Simulation summary

samarium zirconate (space group Fd-3m) by r²SCAN → cell volume V (Z = 8) 1198 Å³